potassium tetrasilicate in P63/m, hexagonal was studied in r²SCAN, where its unit cell volume equals 361.2 Å³, its number of atoms in the cell equals 30 and its volume per atom equals 12.04 Å³. Within PBEsol, Ta3W3Ru2 in Immm, orthorhombic is found to have a conventional cell volume of 253.1 Å³, a number of formula units Z of 2 and a volume per atom of 15.82 Å³.